Simulation summary

Zn5In (space group C2/m) by r2SCAN → reflection dip wavelength λ_dip 670 nm, reflectance at the local minimum of the reflection spectrum 74 %
Hf₂Ru₃Si₄ (space group No. 15) by r2SCAN → mean atoms-in-molecules (AIM) basin volume for Hf 13.3 Å^3, mean atoms-in-molecules (AIM) basin volume for Ru 17.6 Å^3, mean atoms-in-molecules (AIM) basin volume for Si 13.0 Å^3